1. Fe$_{2}$NiB$_{3}$ (R32): PBEsol unit cell volume (hexagonal axes, 18 atoms) 146.8 Å³
2. hexagonal-diamond germanium: PBEsol unit cell volume 91.15 Å³, number of atoms in the cell 4
3. CsMo$_{4}$N$_{5}$ (P4/mmm): r²SCAN unit cell volume (10 atoms) 150.0 Å³, volume per atom 15.00 Å³
4. ZrTi$_{4}$N$_{6}$ (Cmcm): PBEsol unit cell volume (Z = 4) 434.7 Å³
5. tin(IV) sulfide (I$\bar{4}$2d): MS0 unit cell volume 354.8 Å³, number of formula units Z 4, volume per atom 29.57 Å³
6. ordered MgP$_{0.5}$Sb$_{1.5}$ (Cmc2$_{1}$): MACE-MPA-0 (machine-learned potential) unit cell volume 754.8 Å³, number of atoms in the cell 24, volume per atom 31.45 Å³
7. YCuSe$_{2}$ (P2/m): r2SCAN+D3(BJ) unit cell volume (Z = 2) 181.0 Å³
8. Rb2NaBi (P63/mmc): LDA unit cell volume (8 atoms) 315.3 Å³
9. TiGeO$_{4}$ (P2$_{1}$/c): r²SCAN unit cell volume 118.9 Å³, number of formula units Z 2
10. TaVPd$_{2}$Si$_{4}$ (P4/mmm): r²SCAN unit cell volume 110.3 Å³, number of atoms in the cell 8
11. alpha-dibismuth trimolybdenum dodecaoxide: HSE06 unit cell volume 989.4 Å³, number of atoms in the cell 68
12. InGa$_{2}$BP$_{4}$ (R3m): PBEsol unit cell volume (hexagonal axes) 459.5 Å³, number of atoms in the cell 24
13. titania (Fd$\bar{3}$m): LDA unit cell volume 570.3 Å³, number of formula units Z 8, volume per atom 23.76 Å³
14. SrPbTe$_{2}$ (P4/mmm): PET-OMAD-S (machine-learned potential) unit cell volume (Z = 1) 139.4 Å³
15. Fe$_{3}$Ge (Fm$\bar{3}$m): PBEsol unit cell volume (16 atoms) 178.8 Å³
16. Tl$_{3}$CrF$_{6}$ (Fm$\bar{3}$m): PBE+U unit cell volume 774.4 Å³, number of formula units Z 4